Simulation summary

formula	theory	remark	gate electrode EWF [eV]
crystalline TiAlC2/amorphous HfO2 gate stack, with 2 O/nm² at the interface	r2SCAN	a learned potential made the glass; this method failed its lab check	3.596
crystalline RuTi/amorphous ZrO2 gate stack, with 7 O/nm² at the interface	r2SCAN	a learned potential made the glass; this method failed its lab check	3.821
Sc3Zn/amorphous HfO2 gate stack	r2SCAN	a learned potential made the glass; this method failed a lab check: effective work function on HfO₂	3.31
Lu3Ba/amorphous HfSiO4 gate stack	r2SCAN	a learned potential made the glass; this method failed a lab check: effective work function on HfO₂	3.621
NiRh/amorphous Al2O3 gate stack	r2SCAN	a learned potential made the glass; this method failed a lab check: effective work function on HfO₂	4.53
Zr3W/amorphous ZrO2 gate stack	r2SCAN	a learned potential made the glass; this method failed a lab check: effective work function on HfO₂	3.694